When Al₃CoPd₂ (space group P-3m1, no. 164) is calculated with r²SCAN, the ΔE_f is -0.7 eV atom⁻¹.
When Nd6CdSi2S14 (space group P3) is calculated with r²SCAN, the ΔE_f is -1.9 eV atom⁻¹.